DFT results

1. CaMg6B2 [P3m1], wavelength: 800, thickness: 10: PBEsol, for the best-conducting or the mean polarisation energy ħω_pl of the lowest plasma resonance (highest-conductivity or mean polarisation) 6.85 eV